Simulation summary

Formula & Functional & Valence offset (film less substrate) [eV] & Conduction offset (film less substrate) [eV] \\
\hline
P42/mnm magnesium fluoride (100)/C2/m HgCdO2(11-1) heterojunction & r2SCAN+rVV10 with HSE06 band edges & -4.25 & 3.53 \\
Pnma SrCaSi(100) on P-3m1 TiS2(0001) & r2SCAN+rVV10 with HSE06 band edges & 0.01 & 0.24 \\
P-43m copper tantalum sulfide (110)/I-42m Cu2CdSnTe4(101) heterojunction & r2SCAN+rVV10 with HSE06 band edges & -0.73 & 1.61 \\
Pnnm osmium diantimonide (110)/P63/mmc molybdenum ditelluride (0001) heterojunction & r2SCAN+rVV10 with HSE06 band edges & -0.16 & -0.48 \\